| Crystal | Case | Method | Remark | Vertical level above valence band (charge 0 to +1) [eV] | Vertical level below conduction band (charge 0 to +1) [eV] | Vertical level above valence band (charge -1 to 0) [eV] | Vertical level below conduction band (charge -1 to 0) [eV] | Vertical level above valence band (charge -1 to -2) [eV] | Vertical level below conduction band (charge -1 to -2) [eV] |
|---|---|---|---|---|---|---|---|---|---|
| a-La2O3 | substitutional carbon impurity at the oxygen site (C_O), arithmetic mean over sites | hybrid DFT (HSE06) | this method missed its lab check; a learned potential made the glass | 2.26 | 2.52 | 1.85 | 2.93 | 4.13 | 0.64 |